First-principles data

Y2Pt3CuSn4 (P-4m2) | DFT-r2SCAN | volume-normalized absorption cross section of a small nanosphere in water (400–700 nm): 19 μm²/μm³ | volume-normalized absorption cross section of a small nanosphere in water (700–1350 nm): 7.7 μm²/μm³
Ag7Sb (Fm-3m) | DFT-r2SCAN | volume-normalized absorption cross section of a small nanosphere in water (400–700 nm): 22 μm²/μm³ | volume-normalized absorption cross section of a small nanosphere in water (700–1350 nm): 2.0 μm²/μm³
Ti2RuPt (Cmcm) | DFT-r2SCAN | volume-normalized absorption cross section of a small nanosphere in water (400–700 nm): 9.0 μm²/μm³ | volume-normalized absorption cross section of a small nanosphere in water (700–1350 nm): 3.4 μm²/μm³
Ca2Ga3Ir (P63/mmc) | DFT-r2SCAN | volume-normalized absorption cross section of a small nanosphere in water (400–700 nm): 14 μm²/μm³ | volume-normalized absorption cross section of a small nanosphere in water (700–1350 nm): 6.3 μm²/μm³
Ag2Ca3Ge4 (C2/m) | DFT-r2SCAN | volume-normalized absorption cross section of a small nanosphere in water (400–700 nm): 16 μm²/μm³ | volume-normalized absorption cross section of a small nanosphere in water (700–1350 nm): 6.9 μm²/μm³
Heusler AlRu2Ti | DFT-r2SCAN | volume-normalized absorption cross section of a small nanosphere in water (400–700 nm): 6.7 μm²/μm³ | volume-normalized absorption cross section of a small nanosphere in water (700–1350 nm): 7.4 μm²/μm³
Bi2P2Pt7Zn (I4/mmm) | DFT-r2SCAN | volume-normalized absorption cross section of a small nanosphere in water (400–700 nm): 13 μm²/μm³ | volume-normalized absorption cross section of a small nanosphere in water (700–1350 nm): 4.2 μm²/μm³
Pd8In2Se (P4/mmm) | DFT-r2SCAN | volume-normalized absorption cross section of a small nanosphere in water (400–700 nm): 18 μm²/μm³ | volume-normalized absorption cross section of a small nanosphere in water (700–1350 nm): 3.4 μm²/μm³
HfMn4Sc (F-43m) | DFT-r2SCAN | volume-normalized absorption cross section of a small nanosphere in water (400–700 nm): 14 μm²/μm³ | volume-normalized absorption cross section of a small nanosphere in water (700–1350 nm): 4.0 μm²/μm³
CuZnP (P3m1) | DFT-r2SCAN | volume-normalized absorption cross section of a small nanosphere in water (400–700 nm): 9.7 μm²/μm³ | volume-normalized absorption cross section of a small nanosphere in water (700–1350 nm): 6.2 μm²/μm³
Pd2Pt5Ta (I4/mmm) | DFT-r2SCAN | volume-normalized absorption cross section of a small nanosphere in water (400–700 nm): 12 μm²/μm³ | volume-normalized absorption cross section of a small nanosphere in water (700–1350 nm): 2.7 μm²/μm³
B2GaRu5W2 (P4/mbm) | DFT-r2SCAN | volume-normalized absorption cross section of a small nanosphere in water (400–700 nm): 8.6 μm²/μm³ | volume-normalized absorption cross section of a small nanosphere in water (700–1350 nm): 2.6 μm²/μm³
Mg2Zn (P6222) | DFT-r2SCAN | volume-normalized absorption cross section of a small nanosphere in water (400–700 nm): 7.0 μm²/μm³ | volume-normalized absorption cross section of a small nanosphere in water (700–1350 nm): 1.5 μm²/μm³
CaGeHNi (P4/nmm) | DFT-r2SCAN | volume-normalized absorption cross section of a small nanosphere in water (400–700 nm): 25 μm²/μm³ | volume-normalized absorption cross section of a small nanosphere in water (700–1350 nm): 8.0 μm²/μm³
Mg2SSb (R-3m) | DFT-r2SCAN | volume-normalized absorption cross section of a small nanosphere in water (400–700 nm): 30 μm²/μm³ | volume-normalized absorption cross section of a small nanosphere in water (700–1350 nm): 6.3 μm²/μm³
HgLu3N (Pm-3m) | DFT-r2SCAN | volume-normalized absorption cross section of a small nanosphere in water (400–700 nm): 12 μm²/μm³ | volume-normalized absorption cross section of a small nanosphere in water (700–1350 nm): 3.8 μm²/μm³
Cu8In3Zr (R3m) | DFT-r2SCAN | volume-normalized absorption cross section of a small nanosphere in water (400–700 nm): 14 μm²/μm³ | volume-normalized absorption cross section of a small nanosphere in water (700–1350 nm): 2.8 μm²/μm³
Pt2Sc (C2/m) | DFT-r2SCAN | volume-normalized absorption cross section of a small nanosphere in water (400–700 nm): 12 μm²/μm³ | volume-normalized absorption cross section of a small nanosphere in water (700–1350 nm): 4.6 μm²/μm³
YRh2Sb2 (P4/nmm) | DFT-r2SCAN | volume-normalized absorption cross section of a small nanosphere in water (400–700 nm): 19 μm²/μm³ | volume-normalized absorption cross section of a small nanosphere in water (700–1350 nm): 6.8 μm²/μm³
BiPtTi (R-3m) | r2SCAN+rVV10 | volume-normalized absorption cross section of a small nanosphere in water (400–700 nm): 11 μm²/μm³ | volume-normalized absorption cross section of a small nanosphere in water (700–1350 nm): 3.2 μm²/μm³
CuSe4Sn2Sr (Cmcm) | r2SCAN+rVV10 | volume-normalized absorption cross section of a small nanosphere in water (400–700 nm): 5.9 μm²/μm³ | volume-normalized absorption cross section of a small nanosphere in water (700–1350 nm): 4.6 μm²/μm³
LaAg2Zn4 (I4/mmm) | DFT-r2SCAN | volume-normalized absorption cross section of a small nanosphere in water (400–700 nm): 13 μm²/μm³ | volume-normalized absorption cross section of a small nanosphere in water (700–1350 nm): 4.1 μm²/μm³
SrNi2Sb2 (I4/mmm) | DFT-r2SCAN | volume-normalized absorption cross section of a small nanosphere in water (400–700 nm): 23 μm²/μm³ | volume-normalized absorption cross section of a small nanosphere in water (700–1350 nm): 8.3 μm²/μm³
HfMo (Imma) | DFT-r2SCAN | volume-normalized absorption cross section of a small nanosphere in water (400–700 nm): 10 μm²/μm³ | volume-normalized absorption cross section of a small nanosphere in water (700–1350 nm): 5.8 μm²/μm³
Sr3Mg2Au3In (Amm2) | DFT-r2SCAN | volume-normalized absorption cross section of a small nanosphere in water (400–700 nm): 32 μm²/μm³ | volume-normalized absorption cross section of a small nanosphere in water (700–1350 nm): 6.0 μm²/μm³
Ca2Cu4GaSn3 (P-4m2) | DFT-r2SCAN | volume-normalized absorption cross section of a small nanosphere in water (400–700 nm): 25 μm²/μm³ | volume-normalized absorption cross section of a small nanosphere in water (700–1350 nm): 5.2 μm²/μm³
Au4Mg2SrY (R-3m) | DFT-r2SCAN | volume-normalized absorption cross section of a small nanosphere in water (400–700 nm): 35 μm²/μm³ | volume-normalized absorption cross section of a small nanosphere in water (700–1350 nm): 5.0 μm²/μm³
Cd3Ho (Cmcm) | DFT-r2SCAN | volume-normalized absorption cross section of a small nanosphere in water (400–700 nm): 19 μm²/μm³ | volume-normalized absorption cross section of a small nanosphere in water (700–1350 nm): 5.1 μm²/μm³
HfIrPt (Cmcm) | DFT-r2SCAN | volume-normalized absorption cross section of a small nanosphere in water (400–700 nm): 12 μm²/μm³ | volume-normalized absorption cross section of a small nanosphere in water (700–1350 nm): 4.8 μm²/μm³
Ti2Ni4GaAl (P-3m1) | DFT-r2SCAN | volume-normalized absorption cross section of a small nanosphere in water (400–700 nm): 10 μm²/μm³ | volume-normalized absorption cross section of a small nanosphere in water (700–1350 nm): 5.0 μm²/μm³
Ni4P4Sc3 (Immm) | DFT-r2SCAN | volume-normalized absorption cross section of a small nanosphere in water (400–700 nm): 14 μm²/μm³ | volume-normalized absorption cross section of a small nanosphere in water (700–1350 nm): 4.8 μm²/μm³
B6LaMo2 (Immm) | DFT-r2SCAN | volume-normalized absorption cross section of a small nanosphere in water (400–700 nm): 18 μm²/μm³ | volume-normalized absorption cross section of a small nanosphere in water (700–1350 nm): 5.0 μm²/μm³